Simulation summary

Q: What does r2SCAN give for trigonal O$_{6}$Sc$_{2}$Se (P321, no. 150)?
A: The electron effective mass m$_{n}$* (density of states) is 1.0 m_e, the electron effective density of states (Nc) at 300 K is 2.5e+19 cm^-3, the energy separation to the next conduction band is 0.32 eV, the m$_{h}$* is 7.5 m_e, the effective hole mass for density of states calculations is 8.9 m_e and the N$_{V}$ (300 K) is 6.6e+20 cm^-3.

Q: What does r2SCAN + SOC give for monoclinic Ag$_{3}$RbSSe (C2/m, no. 12)?
A: The VB spin splitting is 0.00 meV, the spin-splitting parameter α of the valence band is 0.00 eV Å, the spin splitting of the conduction band is 0.00 meV and the conduction band spin splitting parameter α$_{c}$ is 0.00 eV Å.

Q: What does r2SCAN+rVV10 give for monoclinic Br$_{6}$InY (C2, no. 5) (at a temperature of 300 K)?
A: The Λ$_{median}$ of heat-carrying phonons is 15 nm, the median v$_{g}$ (heat carriers) is 1.3 km/s and the median lifetime of heat-carrying phonons is 10 ps.

Task: estimate the r2SCAN result for a random substitutional alloy of Cu$_{2}$SiSe$_{1.5}$S$_{1.5}$ (Cc, no. 9).
Answer: mixing energy 9.0 meV/atom, Ω (regular solution model) 0.072 eV per shared site, ρ$_{calc}$ 4.69 g/cc and relative volume of mixing ΔV$_{mix}$/V$_{Vegard}$ -0.1 %

Task: estimate the r2SCAN result for Sr2ScO4 (I4/mmm).
Answer: ρ$_{calc}$ 4.503 g/cc, mean NN distance 2.169 Å, unit cell dimension a 4.068 Å, unit cell dimension c 12.67 Å and avg. NN distance at the Sc site (6 neighbors) 2.062 Å

Task: estimate the r2SCAN result for In2PaNbO8 (Cmmm).
Answer: energy above the convex hull 32 meV/atom, atomization energy per atom 6.09 eV per atom, ρ$_{calc}$ 7.13 g/cc and ΔE$_{f}$ with SOC -2.739 eV per atom

Q: What does MACE-MPA-0 (machine-learned potential) give for orthorhombic LaRhSi$_{2}$ (Cmcm, no. 63) (+2% uniaxial deformation along [010])?
A: The atomic volume is 19.6 Å³ per atom.

Task: estimate the r2SCAN result for La2IrGa3 (Cm).
Answer: mean Bader charge on lanthanum atoms 1.43 e, mean Bader charge on iridium atoms -1.65 e and mean Bader charge on gallium atoms -0.40 e

Task: estimate the r2SCAN result for Ca2Ni3IrAs4 (P-4m2).
Answer: 4p-projected electron count per As site in the occupied bands 3.9 and occupied As 4p band center relative to the Fermi level -4.36 eV

Task: estimate the r2SCAN+rVV10 result for monoclinic InSSb (C2/m, no. 12) (at a temperature of 600 K).
Answer: Λ$_{median}$ of heat-carrying phonons 18 nm, median v$_{g}$ (heat carriers) 1.5 km/s and median lifetime of heat-carrying phonons 11 ps

Q: What does PBEsol give for monoclinic CuIrSi$_{2}$ (C2/c, no. 15)?
A: The ΔH$_{f}$ is -0.43 eV per atom.

Q: What does PBEsol give for trigonal CdMg$_{3}$S$_{6}$Zn$_{2}$ (P3m1, no. 156)?
A: The electron effective mass is 0.21 m_e.

Q: What does r2SCAN give for orthorhombic CaCu$_{4}$O$_{8}$Sr$_{2}$ (Cmmm, no. 65)?
A: The unscreened plasma energy of the conduction electrons is 3.32 eV, the minimum unscreened ħω_p over polarizations is 0.65 eV, the energy of the lowest plasmon mode is 3.63 eV, the above-plasmon transparency window width is 0.35 eV, the α$_{s}$ (opaque sample) is 59 % and the T$_{lum}$ (film thickness 10 nm) is 60 %.

Task: estimate the r2SCAN+DMFT at 600 K with a fixed double counting result for hexagonal AlAs$_{3}$Ni$_{4}$ (P-6m2, no. 187).
Answer: minimum of the magnetic-ion character at the VBM and at the CBM (DMFT, 0 if gapless or if the gap is set by a wide band) 0.00 %

Q: What does r2SCAN give for monoclinic Bi$_{4}$O$_{11}$V$_{2}$ (Cm, no. 8)?
A: The Froehlich coupling parameter of the electron polaron is 3.61, the e⁻ polaron binding energy is 183 meV, the electron-polaron mass m$_{pol}$ is 4.0 m_e, the dimensionless Fröhlich hole–phonon coupling constant is 4.61, the hole polaron binding energy is 240 meV and the mean LO phonon frequency ω$_{LO}$ is 48 meV.

Task: estimate the r2SCAN result for rhombohedral GaRu$_{3}$Sc$_{4}$ (R-3m, no. 166).
Answer: Sc 3d partial density of states at the Fermi level per eV per Sc atom 0.45, Ru 4d partial density of states at the Fermi level per eV per Ru atom 0.31, Ga 4s partial density of states at the Fermi level per eV per Ga atom 0.047 and Ga 4p partial density of states at the Fermi level per eV per Ga atom 0.35